formula	symmetry	theory	mean imaginary part of the interband dielectric function from 800 to 2500 nm
IrAu5Zn6	C2/m	r²SCAN	51
Y3Co2Pt	P4/mmm	r²SCAN	13
AsPt5Si	P4/mmm	r²SCAN	42
AlFeIr2	P4/mmm	r²SCAN	28
FeMnZr2	P4/mmm	r²SCAN	22
As4Ru6Y	P-6m2	r²SCAN	35
Ga2Mo2Y	I4/mmm	r²SCAN	23
CaRu2Ta	P4/mmm	r²SCAN	23
Y4GeCSb	Cmcm	r²SCAN	15
Hf4PtGe	P4/mcc	r²SCAN	40
Al5La2Pt3	Ibam	r²SCAN	40
Zr5Si3Sb	P63/mcm	r²SCAN	35
BaGePd2	Cmcm	r²SCAN	20
Ba2Ni3	P-3m1	r²SCAN+rVV10	29
GeLa8S3Te4	R-3m	r²SCAN+rVV10	17
FeRh5Ti4	P4/mmm	r²SCAN	31
CoCrIrW	Pmmm	r²SCAN	38
GeZnZr	Pnma	r²SCAN	38
PV2Zr	Cmcm	r²SCAN	34
CoRuZr2	P4/mmm	r²SCAN	18
FeRh2Ti	P4/mmm	r²SCAN	36
NbRu3Ti2	P4/mmm	r²SCAN	39
AuNi3Si4Y2	P-4m2	r²SCAN	24
Ba3Rh3Sn	Cmcm	r²SCAN	26